DFT results

compound & space group & theory & cell volume V (Z = 2) [Å³] \\
\hline
HfAg4 & I4/mmm & PET-MAD-S 1.6 (machine-learned potential) & 180.0 \\